Calculated properties

| formula | symmetry | theory | unit cell volume (hexagonal axes, 24 atoms) [Å³] |
|---|---|---|---|
| Li4AuInPb2 | R-3m | PET-OMat-S (machine-learned potential) | 466.6 |